Calculated properties

optPBE-vdW predicts that MgZn3STe3 (Amm2) has an electron band mass of 0.09 m_0.
r2SCAN+rVV10 predicts that RbHg2InS4 (I222) has an electron band mass of 0.31 m_0.
r2SCAN+D3(BJ)-ATM predicts that ZnAl2O4 (Cmcm) has an electron band mass of 0.36 m_0.
HSE06 hybrid DFT gives Ca4IrO6 (R-3c) an electron band mass of 3.40 m_0.
DFT (PBEsol) predicts that SrGaAlS4 (P4/nbm) has an electron band mass of 0.37 m_0.
r2SCAN+U gives NaCoPO4 (P21/c) an electron band mass of 13.00 m_0.
r2SCAN+rVV10 gives Na2USnSe4 (P2/m) an electron band mass of 10.00 m_0.
r2SCAN meta-GGA gives Cs2PdSe2 (Immm) an electron band mass of 1.01 m_0.
r2SCAN+rVV10 gives Cs5HBr4 (I4/mmm) an electron band mass of 0.59 m_0.
r2SCAN meta-GGA gives KLa2OsO6 (P21/c) an electron band mass of 5.00 m_0.
r2SCAN+rVV10 predicts that C2H3Cl3 (Pnma) has an electron band mass of 1.60 m_0.
r2SCAN meta-GGA gives SnGe3Se3Te (Pm) (+1.2% biaxial strain in the (001) plane) an electron band mass of 0.26 m_0.
r2SCAN meta-GGA predicts that La3Ag3Bi4 (I-43d) has an electron band mass of 0.31 m_0.
r2SCAN+rVV10 gives C10H18Cu3N4O16P4 (P-1) an electron band mass of 12.00 m_0.
r2SCAN meta-GGA gives LaScOSe2 (P4/nmm) an electron band mass of 0.46 m_0.
r2SCAN meta-GGA gives TlF3 (Pnma) an electron band mass of 0.32 m_0.